r2SCAN+rVV10+SOC predicts that cubic double perovskite lead indium niobate has a unit cell volume (Z = 4) of 547.1 Å³.
r2SCAN+U+rVV10 gives I8 K3 Mn2 (R3̄m) a volume of the conventional unit cell (hexagonal axes, Z = 3) of 1659 Å³ and a volume per atom of 42.54 Å³.
DFT-r2SCAN predicts that CaLaAg2 (P4/mmm) has a unit cell volume of 105.2 Å³ and a number of atoms in the cell of 4.
SevenNet-0 (machine-learned potential) gives Al4 Cu1 Rh3 (P4/mmm) a cell volume (8 atoms) of 107.7 Å³.
DFT-r2SCAN predicts that CrB (Cmcm) has a unit cell volume of 66.16 Å³, a number of atoms in the cell of 8 and a volume per atom of 8.270 Å³.
rVV10 gives Bi1 Sc3 Te6 (R3m) a cell volume V (hexagonal axes, Z = 3) of 961.3 Å³.
DFT-r2SCAN predicts that LaZnNTe (P63mc) has a volume of the unit cell of 184.6 Å³, a number of atoms in the cell of 8 and a volume per atom of 23.07 Å³.
GFN1-xTB (tight binding) predicts that ZrMo2SnS8 (P2) (remark: doubtful: it relaxed to a cell whose proportions differ from the given one's by over 8%) has a cell volume of 230.0 Å³, a number of formula units Z of 1 and a volume per atom of 19.16 Å³.
PET-OMat-S (machine-learned potential) predicts that Cu1 Fe1 Zr3 (C2/m) (remark: doubtful) has a conventional cell volume (Z = 4) of 374.3 Å³.
r2SCAN+D4 gives Ag1 Sb1 Te3 (R3̄m) a volume of the unit cell (hexagonal axes) of 853.2 Å³ and a number of atoms in the cell of 30.
DFT-HSE06 gives scheelite scandium vanadate a cell volume of 249.1 Å³, a number of atoms in the cell of 24 and a volume per atom of 10.38 Å³.
r2SCAN+U+rVV10 gives O7 V2 W1 (P2₁) a unit cell volume (Z = 4) of 430.8 Å³ and a volume per atom of 10.77 Å³.
DFT (LDA) predicts that Sb3S4 (R-3m) has a unit cell volume (hexagonal axes, Z = 3) of 481.0 Å³.
vdW-DF-cx gives Ni1 Pt1 Ti1 Zn1 (I4̄m2) a cell volume (8 atoms) of 107.6 Å³ and a volume per atom of 13.45 Å³.
DFT-r2SCAN gives Fe1 Ni6 Pt1 (Cmmm) a unit cell volume (32 atoms) of 363.9 Å³.
DFT-PBEsol gives Al1 K1 Si1 (P6₃/mmc) a unit-cell volume of 165.7 Å³ and a number of atoms in the cell of 6.